Simulation summary

CdGaAsS (R3m), Mg_Ga, optimal growth conditions for forming the defect; r2SCAN with HSE06 band edges; defect formation energy of the 0 charge state for E_F at the valence band edge 1.83 eV; defect formation energy of the -1 charge state for E_F at the valence band edge 1.87 eV
CdSiAsP (I212121), C on As's site, in the growth that favours it most; r2SCAN with HSE06 band edges (remark: further charges may be stable); defect formation energy of the -1 charge state for E_F at the valence band edge 2.90 eV
Ho₂Si₄CN₆ (P2₁/c), Mg_Ho, 4e (0.17, 0.07, 0.91), under optimal growth conditions for forming this defect; r2SCAN with HSE06 band edges (remark: further charges may be stable); defect formation energy of the 0 charge state for E_F at the valence band edge 2.52 eV; defect formation energy of the -1 charge state for E_F at the valence band edge 3.33 eV
Zn₃BeSe₄ (I4̄2m), Zn_Be, optimal growth conditions for forming the defect; r2SCAN with HSE06 band edges; defect formation energy of the 0 charge state for E_F at the valence band edge 0.05 eV
Cs3ZnH5 (I4/mcm), H vacancy, site 4c at 0 0 0, in equilibrium with the phases into which the crystal would decompose; r2SCAN with HSE06 band edges (remark: further charges may be stable); defect formation energy of the +1 charge state for E_F at the valence band edge -1.87 eV; defect formation energy of the 0 charge state for E_F at the valence band edge 0.51 eV; defect formation energy of the -1 charge state for E_F at the valence band edge 4.36 eV
Bi₃InTe₆ (R3m), V_Te, Wyck. 3a, frac. coords. 0 0 0.2, most defect-favoring growth limit; r2SCAN+rVV10 with HSE06 band edges (remark: further charges may be stable); defect formation energy of the +2 charge state for E_F at the valence band edge 0.48 eV; defect formation energy of the 0 charge state for E_F at the valence band edge 1.44 eV
Sr₂ZnS₃ (Pnma), Zn_S, Wyckoff 4c, x = 0.01, y = 0.25, z = 0.4, in the chemical potential limit that most favors the defect; r2SCAN with HSE06 band edges; defect formation energy of the +2 charge state for E_F at the valence band edge -0.91 eV; defect formation energy of the +1 charge state for E_F at the valence band edge 0.54 eV; defect formation energy of the 0 charge state for E_F at the valence band edge 2.51 eV; defect formation energy of the -1 charge state for E_F at the valence band edge 5.32 eV; defect formation energy of the -2 charge state for E_F at the valence band edge 8.20 eV; defect formation energy of the -3 charge state for E_F at the valence band edge 11.65 eV
spodumene (LiAlSi₂O₆), B_Si, optimal growth conditions for forming the defect; r2SCAN with HSE06 band edges (remark: further charges may be stable); defect formation energy of the +3 charge state for E_F at the valence band edge 1.18 eV; defect formation energy of the +2 charge state for E_F at the valence band edge 0.90 eV; defect formation energy of the +1 charge state for E_F at the valence band edge 1.53 eV; defect formation energy of the 0 charge state for E_F at the valence band edge 2.11 eV; defect formation energy of the -1 charge state for E_F at the valence band edge 3.88 eV
antiperovskite Sr₃SnO (Pm3̄m), Hᵢ, optimal growth conditions for forming the defect; r2SCAN+rVV10 with HSE06 band edges (remark: further charges may be stable); defect formation energy of the +1 charge state for E_F at the valence band edge 1.17 eV; defect formation energy of the 0 charge state for E_F at the valence band edge 1.31 eV; defect formation energy of the -1 charge state for E_F at the valence band edge 1.35 eV
Y3CuO6 (P-1), interstitial Cu, in equilibrium with the phases into which the crystal would decompose; r2SCAN with HSE06 band edges (remark: further charges may be stable); defect formation energy of the +2 charge state for E_F at the valence band edge -0.10 eV; defect formation energy of the +1 charge state for E_F at the valence band edge 1.38 eV
Ag₂ZnGeSe₄ (I4̄), V_Se, optimal growth conditions for forming the defect; r2SCAN with HSE06 band edges (remark: further charges may be stable); defect formation energy of the +2 charge state for E_F at the valence band edge 0.87 eV; defect formation energy of the 0 charge state for E_F at the valence band edge 1.54 eV
Cu₂CdSiSe₂S₂ (C2), V_Si, optimal growth conditions for forming the defect; r2SCAN with HSE06 band edges; defect formation energy of the +1 charge state for E_F at the valence band edge 3.43 eV; defect formation energy of the -4 charge state for E_F at the valence band edge 9.27 eV
GaAl₂As₃ (Cc), V_Al, Wyck. 4a, frac. coords. 0.5 0.08 0.5, most defect-favoring growth limit; r2SCAN with HSE06 band edges (remark: further charges may be stable); defect formation energy of the +1 charge state for E_F at the valence band edge 2.55 eV; defect formation energy of the 0 charge state for E_F at the valence band edge 3.68 eV; defect formation energy of the -1 charge state for E_F at the valence band edge 3.86 eV; defect formation energy of the -2 charge state for E_F at the valence band edge 4.64 eV; defect formation energy of the -3 charge state for E_F at the valence band edge 5.93 eV
Tl2SiS3 (P-1), Tl vacancy, site 2i at 0.31 0.26 0.61, in the growth that favours it most; r2SCAN+rVV10 with HSE06 band edges (remark: further charges may be stable); defect formation energy of the 0 charge state for E_F at the valence band edge 1.18 eV; defect formation energy of the -1 charge state for E_F at the valence band edge 1.48 eV
majindeite (Mg₂Mo₃O₈), Oᵢ, optimal growth conditions for forming the defect; r2SCAN with HSE06 band edges; defect formation energy of the -2 charge state for E_F at the valence band edge 8.57 eV
PdSeO3 (C2/m), interstitial H, in equilibrium with the phases into which the crystal would decompose; r2SCAN+rVV10 with HSE06 band edges (remark: further charges may be stable); defect formation energy of the +1 charge state for E_F at the valence band edge -0.03 eV; defect formation energy of the -1 charge state for E_F at the valence band edge 4.04 eV
10H-SiC (P3m1), Ti_Si, 1c (2/3, 1/3, 0.9), at the chemical potentials most favorable to the defect; r2SCAN with HSE06 band edges; defect formation energy of the 0 charge state for E_F at the valence band edge 2.24 eV; defect formation energy of the -1 charge state for E_F at the valence band edge 5.39 eV; defect formation energy of the -2 charge state for E_F at the valence band edge 8.77 eV
TmOI (P4/nmm), Eu_Tm, optimal growth conditions for forming the defect; r2SCAN+rVV10 with HSE06 band edges; defect formation energy of the 0 charge state for E_F at the valence band edge 0.69 eV; defect formation energy of the -1 charge state for E_F at the valence band edge 2.65 eV
K₂Zr(BO₃)₂ (R3̄m), V_B, optimal growth conditions for forming the defect; r2SCAN with HSE06 band edges; defect formation energy of the +2 charge state for E_F at the valence band edge 1.54 eV; defect formation energy of the +1 charge state for E_F at the valence band edge 2.10 eV; defect formation energy of the 0 charge state for E_F at the valence band edge 4.17 eV; defect formation energy of the -1 charge state for E_F at the valence band edge 5.92 eV; defect formation energy of the -2 charge state for E_F at the valence band edge 8.30 eV; defect formation energy of the -3 charge state for E_F at the valence band edge 10.93 eV
Sr₃Ga₄O₉ (P1̄), Li_Sr, Wyckoff 2i, x = 0.06, y = 0.05, z = 0.19, growth conditions giving the defect its lowest formation energy; r2SCAN with HSE06 band edges; defect formation energy of the +1 charge state for E_F at the valence band edge 2.42 eV; defect formation energy of the 0 charge state for E_F at the valence band edge 2.45 eV; defect formation energy of the -1 charge state for E_F at the valence band edge 4.19 eV
Co₃InSnS₂ (R3̄m), O_S, optimal growth conditions for forming the defect; r2SCAN with HSE06 band edges; defect formation energy of the +1 charge state for E_F at the valence band edge 0.84 eV; defect formation energy of the 0 charge state for E_F at the valence band edge 1.14 eV
silver tungsten oxide Ag<sub>2</sub>W<sub>2</sub>O<sub>7</sub> (P-1), Tb atom occupying an Ag lattice site, 2i, frac. coords. 0.22 0.83 0.54, atomic μ fixed by the host's decomposition phases; r2SCAN with HSE06 band edges; defect formation energy of the +2 charge state for E_F at the valence band edge -0.64 eV; defect formation energy of the 0 charge state for E_F at the valence band edge 3.78 eV
beta-ZnC₂O₄, V_O, 4e (0.36, 0.71, 0.64), under optimal growth conditions for forming this defect; r2SCAN with HSE06 band edges (remark: further charges may be stable); defect formation energy of the +2 charge state for E_F at the valence band edge -1.45 eV; defect formation energy of the +1 charge state for E_F at the valence band edge 0.64 eV; defect formation energy of the 0 charge state for E_F at the valence band edge 2.52 eV; defect formation energy of the -1 charge state for E_F at the valence band edge 6.57 eV; defect formation energy of the -2 charge state for E_F at the valence band edge 11.03 eV
Al₁₁O₁₅N (P1), C_N, optimal growth conditions for forming the defect; r2SCAN with HSE06 band edges; defect formation energy of the 0 charge state for E_F at the valence band edge 2.53 eV; defect formation energy of the -1 charge state for E_F at the valence band edge 5.82 eV
sapphire (Al₂O₃), Alᵢ, optimal growth conditions for forming the defect; r2SCAN with HSE06 band edges (remark: further charges may be stable); defect formation energy of the +3 charge state for E_F at the valence band edge -9.20 eV; defect formation energy of the +2 charge state for E_F at the valence band edge -2.27 eV; defect formation energy of the +1 charge state for E_F at the valence band edge 4.21 eV
Ca₂Sn (Pnma), N_Sn, optimal growth conditions for forming the defect; r2SCAN with HSE06 band edges; defect formation energy of the +1 charge state for E_F at the valence band edge 1.55 eV; defect formation energy of the 0 charge state for E_F at the valence band edge 1.69 eV; defect formation energy of the -1 charge state for E_F at the valence band edge 2.34 eV
SrIn2O4 (Pnma), O vacancy, site 4c at 0.48 0.25 0.28, in the growth that favours it most; r2SCAN with HSE06 band edges (remark: further charges may be stable); defect formation energy of the +2 charge state for E_F at the valence band edge -3.88 eV; defect formation energy of the +1 charge state for E_F at the valence band edge -1.34 eV; defect formation energy of the 0 charge state for E_F at the valence band edge 1.41 eV
Zn₂BeO₃ (Imm2), Tb_Zn, optimal growth conditions for forming the defect; r2SCAN with HSE06 band edges; defect formation energy of the +1 charge state for E_F at the valence band edge -0.95 eV; defect formation energy of the 0 charge state for E_F at the valence band edge 2.56 eV
α-Al₄SiC₄, B_Si, optimal growth conditions for forming the defect; r2SCAN with HSE06 band edges (remark: further charges may be stable); defect formation energy of the +1 charge state for E_F at the valence band edge 3.49 eV; defect formation energy of the 0 charge state for E_F at the valence band edge 3.04 eV; defect formation energy of the -1 charge state for E_F at the valence band edge 3.51 eV
Cu₂Al₂TeSe₃ (C2), Mg_Cu, optimal growth conditions for forming the defect; r2SCAN with HSE06 band edges; defect formation energy of the +1 charge state for E_F at the valence band edge -0.21 eV; defect formation energy of the -1 charge state for E_F at the valence band edge 3.67 eV
skutterudite Co₂Ge₃Te₃ (R3̄), O_Te, Wyckoff position 18f (0.05, 0.6, 0.6), at the chemical potential limit most favorable to the defect; r2SCAN with HSE06 band edges (remark: further charges may be stable); defect formation energy of the 0 charge state for E_F at the valence band edge 2.49 eV; defect formation energy of the -1 charge state for E_F at the valence band edge 3.38 eV
CsNbB₂O₆ (Pmn2₁), Hᵢ, optimal growth conditions for forming the defect; r2SCAN with HSE06 band edges; defect formation energy of the +1 charge state for E_F at the valence band edge -2.53 eV; defect formation energy of the 0 charge state for E_F at the valence band edge 1.13 eV; defect formation energy of the -1 charge state for E_F at the valence band edge 5.39 eV